DFT results

r²SCAN+rVV10 predicts that orthorhombic CuAc2SbSe5 (Pnma) has a crystallographic density Dx of 7.30 g/cm³, a decomposition energy (negative if stable) of -3 meV atom⁻¹ and a cohesive energy (E_coh) of 4.57 eV atom⁻¹.
r²SCAN predicts that non-crystalline Si0.6H0.21N0.19 (2.312 g/cm3) (remark: a learned potential made the glass) has an εs of 11.218.
rMS-RPBEl predicts that Lu3ScSb4 (Pm-3m) has a V/N of 27.5 Å³/atom.
PBEsol with the gap of HSE06, with independent particles gives Li2PdO2 (Immm) (gap: HSE06, wavelength: 193, period: 100, width: 30, height: 150) a 193 nm refractive index (RI) of the film of 2.82 and a thin-film extinction coefficient (k) at λ = 193 nm of 1.80.